Calculated properties

Task: estimate the HSE06 + spin-orbit coupling result for electrons as charge carriers in ordered CdTe0.25Se0.75 (P-43m, cubic).
Answer: absolute Seebeck coefficient S(T = 300 K) at doping level N = 1e+18 cm⁻³ -213 μV K⁻¹ and absolute Seebeck coefficient S(T = 300 K) at doping level N = 1e+19 cm⁻³ -71 μV K⁻¹

Task: estimate the r2SCAN meta-GGA result for Co2NZr4 (Fd-3m, cubic).
Answer: ρ_calc 7.33 g cm⁻³, energy relative to competing phases 55 meV/atom, cohesive energy (E_coh) 6.01 eV/atom and total DOS at the Fermi energy 0.52 per eV per atom

Q: What does HSE06 hybrid DFT give for GeInSe3 (P-31m, trigonal)?
A: The calculated electronic band gap of a single layer is 2.25 eV.

Q: What does r2SCAN meta-GGA give for As2Cu4K (R-3m, rhombohedral)?
A: The bulk modulus is 61 GPa.

Task: estimate the r2SCAN meta-GGA result for CoFe3Ni4 (I4/mmm, tetragonal) (lattice parameters set to CoPt4Fe3 values) (remark: doubtful: the cells may be in different spin or electronic states, so their differences needn't come from the stated change).
Answer: density of states N(E) averaged over approximately EF ± 0.4 eV 0.825 states/eV per atom and spin polarisation near the Fermi level -57.97 %

Task: estimate the r²SCAN+rVV10 result for BaSr2As2 (P-3m1) (at 300 K).
Answer: median mean free path of heat-carrying phonons 22 nm, median group speed of heat-conducting phonon modes 2.2 km s⁻¹ and median τph (heat carriers) 9.3 ps

Q: What does r2SCAN meta-GGA give for CoNi3 (I4/mmm, tetragonal)?
A: The principal component of the electric field gradient at the cobalt site is -2.20 ×10²¹ V/m², the (Vxx − Vyy)/Vzz at the Co site is 0.00, the magnitude of the Co quadrupole coupling constant is 22.3 MHz and the highest-frequency Co NQR line is 4.78 MHz.

Task: estimate the r²SCAN with HSE06 band edges result for an Al-for-Hf substitution in Hf3O12SnSr4 (P-1, triclinic) (site 1a: 0 0 0) (remark: further charges may be stable).
Answer: ε(-/0) − Ev 1.12 eV and Ec − ε(-/0) 4.81 eV

Task: estimate the r2SCAN meta-GGA result for BiCoGaInLa (P-1, triclinic) (atomic ordering with P-1 symmetry).
Answer: heat of formation -0.33 eV/atom

Task: estimate the HSE06 hybrid DFT result for Tl2TcCl6 (P-3m1).
Answer: calculated band gap 2.82 eV

Q: What does r²SCAN+rVV10 give for C19H16ClNO3 (P21, monoclinic)?
A: The electron band mass is 18.00 m_0.

Q: What does HSE06+D3(BJ) give for AuCdI3 (C2/m)?
A: The lowest q = 0 optical phonon frequency ν_opt (minus sign if imaginary) is 14.76 cm⁻¹.

Task: estimate the r2SCAN meta-GGA result for the (0001) AsSc2Se surface (P63/mmc, hexagonal) (terminated by half a plane of Se, with Sc beneath).
Answer: displacement of surface selenium atoms away from the middle of the slab -0.10 angstrom

Task: estimate the r2SCAN meta-GGA result for MgRh5Ga4 (P4/mmm).
Answer: volume 13.7 Å^3/atom

Q: What does r2SCAN meta-GGA give for LuPoRh (F-43m, cubic)?
A: The average Bader volume of Lu is 15.8 Å^3, the average Bader volume of Rh is 23.3 Å^3 and the average Bader volume of Po is 31.3 Å^3.

Q: What does DFT-LDA give for chalcopyrite magnesium germanium arsenide?
A: The lowest q = 0 optical phonon frequency ν_opt (minus sign if imaginary) is 61.83 cm⁻¹.

Q: What does r²SCAN+rVV10 give for a-Ge19Te12Se47S22 (at.%) (remark: a learned potential made the glass; this method failed its lab check; its conductivities tend to be low)?
A: The kAF (T = 100 K) is 0.113 W/mK, the kAF (T = 150 K) is 0.119 W/mK, the kAF (T = 200 K) is 0.122 W/mK, the kAF (T = 250 K) is 0.123 W/mK, the kAF (T = 400 K) is 0.125 W/mK and the kAF (T = 500 K) is 0.125 W/mK.

Task: estimate the HSE06 hybrid DFT result for Al3CoNiPtZr3 (P-6, hexagonal) (remark: doubtful: it includes the strain energy of another functional's geometry).
Answer: heat of formation -0.80 eV/atom

Q: What does r2SCAN meta-GGA give for ordered CdS0.25Se0.5Te0.25 (R3m, rhombohedral) (+2% (10-10) biaxial strain, out-of-plane dimension fixed)?
A: The lowest q = 0 optical phonon frequency ν_opt (minus sign if imaginary) is 26.56 cm⁻¹.

Task: estimate the r²SCAN+U+rVV10 shifted to the HSE06 gap result for manganese(II) tetrafluoroborate (C2/m, monoclinic).
Answer: real part of the refractive index for E ∥ b at 589 nm 1.39, refractive index for 589 nm light polarised at an angle of 46° to the a-axis 1.40 and n(589 nm) at 30° from c 1.42

Task: estimate the r2SCAN meta-GGA result for Ni2P2PuSr (P-3m1, trigonal).
Answer: net spin moment 0.79 Bohr magnetons per atom

Task: estimate the r²SCAN+rVV10 result for amorphous Sn53Ga37In10 oxide (remark: a learned potential made the glass).
Answer: volumetric mass density 6.276 g cm⁻³, Young's modulus (Y) 130.138 GPa, mean coordination of the cations 5.470, average bond distance 2.025 angstrom and formation energy -1.842 eV/atom

Q: What does r2SCAN meta-GGA give for SrMoO3(HAsO4)·H2O (C2/c, monoclinic)?
A: The magnitude of the Mo quadrupole coupling constant is 5.48 MHz, the highest-frequency Mo NQR line is 1.52 MHz, the principal component of the electric field gradient at the arsenic site is 11.6 ×10²¹ V/m², the (Vxx − Vyy)/Vzz at the As site is 0.37, the magnitude of the As quadrupole coupling constant is 87.5 MHz and the highest-frequency As NQR line is 44.8 MHz.

Q: What does r²SCAN with HSE06 band edges give for a N-for-O substitution in kyawthuite (bismuth antimonate) (C2/c, monoclinic) (8f site at (0.19, 0.46, 0.68))?
A: The ε(0/+) − Ev is 1.25 eV, the Ec − ε(0/+) is 3.05 eV, the ε(-/0) − Ev is 2.08 eV and the Ec − ε(-/0) is 2.21 eV.